Calculated properties

crystal	symmetry	theory	result
LiBa$_{2}$EuCu$_{4}$O$_{8}$	#38	DFT (r2SCAN)	magnetization M 0.00 μB per atom
MnAl$_{5}$	#189	DFT (r2SCAN)	ρλ along the worst axis 17.1 ×10⁻¹⁶ Ω m²